Calculated properties

We ran r2SCAN (on a learned potential's structures, which DFT didn't relax again where its forces were small, with any size correction from that potential's own relaxations) on LiI·H2O (space group Imma, orthorhombic) (ion: Li, by: vacancy, directions: 3) and found that its 3D percolation barrier for vacancy-mediated Li migration is 0.34 eV.